First-principles data

With PET-OMAD-S (machine-learned potential), we obtain for C4Nb3Ta [Pm-3m, #221] a unit cell volume of 88.04 Å³ and a number of formula units Z of 1.
With HSE, we obtain for F6LuNa3 [R3, #146] a unit-cell volume (hexagonal axes) of 437.5 Å³ and a number of formula units Z of 3.